{"formula": "SrMg5Se5S", "sg": "Cm", "xc": "GGA-PBEsol", "conventional cell volume [Å³]": 511.2, "number of formula units Z": 2}
{"formula": "Ba4Nb4O11", "sg": "P4/mmm", "xc": "r²SCAN", "conventional cell volume [Å³]": 275.5, "number of formula units Z": 1}
{"formula": "Y2ReRu2", "sg": "Immm", "xc": "HSE", "conventional cell volume [Å³]": 200.2, "number of formula units Z": 2}
{"formula": "Ca3CoVO6", "sg": "C2/c", "xc": "PBE+U", "conventional cell volume [Å³]": 534.2, "number of formula units Z": 4}